- NiCo₂ (I4₁/amd), (1 0 1) slab, 10.3 Å film: DFT-PBEsol surface energy σ 3.02 J/m²